crystal & symmetry & functional & remark & result \\
\hline
TaCoSi & Pnma & r2SCAN + SOC & The undoped crystal's own electrons and holes change the coefficient by 10 μV/K or more up to 10²¹ per cm³ at 300 K, up to 10²¹ at 600 K and up to 10²¹ at 900 K, and the second set's often at heavier doping and lower temperature too. Those values, of which some even have their sign reversed, hang on the overlap, and on giving electrons and holes the same relaxation time. HSE06 gives these bands no gap & undoped Seebeck coefficient (300 K) 8 μV/K; undoped Seebeck coefficient (600 K) -2 μV/K; undoped Seebeck coefficient (900 K) -8 μV/K \\
monoclinic ZrF$_4$ & - & r2SCAN + SOC & - & valence spin splitting 0.00 meV; valence spin splitting coefficient α 0.00 eV Å; conduction spin splitting 0.00 meV; conduction spin splitting coefficient α 0.00 eV Å \\